First-principles data

With r2SCAN meta-GGA, we obtain for hexagonal Sc-Ru-Al compound Sc6Ru5Al7 (space group P63/mcm) a cell volume (Z = 2) of 602.6 Å³ and a volume per atom of 16.74 Å³.
With DFT-LDA, we obtain for trigonal copper(I) aluminate (CuAlO2) (space group P3m1) a cell volume of 42.30 Å³ and a number of formula units Z of 1.
Calculations on Ge2In2STe4 (space group Cm) with DFT-LDA yield a cell volume of 482.1 Å³ and a number of formula units Z of 2.
Calculations on tetragonal Ca-Pd-Au compound Ca5Pd4Au (space group P4/mmm) with DFT (PBEsol) yield a cell volume of 212.4 Å³ and a number of formula units Z of 1.
Calculations on cubic ordered FeSn0.5Ge0.5 (space group Fm-3m) with r2SCAN meta-GGA yield a cell volume of 214.4 Å³ and a number of atoms in the cell of 16.
With r2SCAN meta-GGA, we obtain for tetragonal Ni-Au compound NiAu4 (space group I4/m) a cell volume (10 atoms) of 161.5 Å³ and a volume per atom of 16.15 Å³.
Calculations on cubic AuSbAs (space group P213) with r2SCAN meta-GGA yield a cell volume of 274.0 Å³ and a number of atoms in the cell of 12.
With r2SCAN meta-GGA, we obtain for hexagonal palladium indium antimonide (Pd6InSb) (space group P-6m2) a cell volume (Z = 1) of 128.4 Å³ and a volume per atom of 16.05 Å³.
Calculations on monoclinic Sc4BN5 (space group P21) with r2SCAN meta-GGA yield a cell volume (Z = 2) of 214.2 Å³.
Calculations on simple cubic bismuth with r2SCAN meta-GGA yield a cell volume (1 atom) of 34.52 Å³.
Calculations on tetragonal lanthanum nickel manganese silicide (La2Ni3MnSi4) (space group P-4m2) with r2SCAN meta-GGA yield a cell volume (10 atoms) of 165.9 Å³.
With MACE-MPA-0 (machine-learned potential), we obtain for tetragonal Mn-Re-Al compound MnReAl (space group I4mm) a cell volume of 77.74 Å³ and a number of formula units Z of 2.
With HSE06 hybrid DFT, we obtain for trigonal ferrous sulfide (FeS) (space group P321) a cell volume of 194.2 Å³ and a number of atoms in the cell of 12.
With DFT-LDA, we obtain for RuCu (space group P-6m2) a cell volume of 24.60 Å³, a number of atoms in the cell of 2 and a volume per atom of 12.30 Å³.
With r2SCAN meta-GGA, we obtain for monoclinic bismuth molybdenum oxide (Bi14Mo5O36) (space group C2) a cell volume (110 atoms) of 1669 Å³.
With PET-OMAD-S (machine-learned potential), we obtain for orthorhombic GeSi3O8 (space group Cmmm) a cell volume of 197.7 Å³ and a number of formula units Z of 2.
With r2SCAN meta-GGA, we obtain for monoclinic La-Rh-Ir compound La4RhIr2 (space group C2/m) a cell volume (Z = 2) of 400.8 Å³.
With r2SCAN meta-GGA, we obtain for tetragonal manganese arsenide (MnAs) (space group P4/nmm) a cell volume (Z = 2) of 87.20 Å³.
With DFT-LDA, we obtain for CuInSi (space group I4mm) a cell volume (6 atoms) of 98.01 Å³.
With optB86b-vdW, we obtain for MgSeO4 (space group Cmcm) a cell volume of 293.5 Å³, a number of atoms in the cell of 24 and a volume per atom of 12.23 Å³.
With DFT-LDA, we obtain for hexagonal yttrium silver silicide (YAgSi) (space group P63mc) a cell volume of 115.0 Å³ and a number of atoms in the cell of 6.
With PET-OMat-S (machine-learned potential), we obtain for rutile-type vanadium(II) fluoride a cell volume (Z = 2) of 79.40 Å³.
Calculations on rhombohedral SrHf4(AsO4)6 (space group R-3) with r2SCAN meta-GGA yield a cell volume (hexagonal axes) of 1656 Å³, a number of formula units Z of 3 and a volume per atom of 15.77 Å³.
Calculations on CoCdZn4O6 (space group R3) with DFT-LDA yield a cell volume (hexagonal axes) of 431.3 Å³ and a number of formula units Z of 3.
With r2SCAN meta-GGA, we obtain for orthorhombic cesium silver oxide (CsAgO) (space group Cmcm) a cell volume (12 atoms) of 359.6 Å³ and a volume per atom of 29.97 Å³.
Calculations on YIrAl (space group Pnma) with DFT (PBE) yield a cell volume of 232.0 Å³ and a number of atoms in the cell of 12.
Calculations on trigonal W-Nb-Mo compound WNbMo4 (space group P-3m1) with DFT (PBEsol) yield a cell volume (6 atoms) of 94.26 Å³.
With PET-OMAD-S (machine-learned potential), we obtain for orthorhombic lithium mercury bromide (Li2HgBr4) (space group Aem2) a cell volume of 795.8 Å³ and a number of formula units Z of 4.
Calculations on monoclinic ordered SnZnSe1.5Te0.5 (space group C2) with PBE0 (remark: doubtful: it relaxed to a cell whose proportions differ from the given one's by over 8%) yield a cell volume (16 atoms) of 446.4 Å³.
With DFT (PBEsol), we obtain for NiPt3 (space group I4/mmm) a cell volume (8 atoms) of 111.9 Å³ and a volume per atom of 13.99 Å³.
Calculations on tetragonal GeSc2Te4 (space group I-4m2) with DFT (PBEsol) yield a cell volume of 391.5 Å³ and a number of formula units Z of 2.
Calculations on cubic Zr-Ni-Ag compound ZrNi4Ag (space group F-43m) with DFT (PBEsol) yield a cell volume (24 atoms) of 306.7 Å³.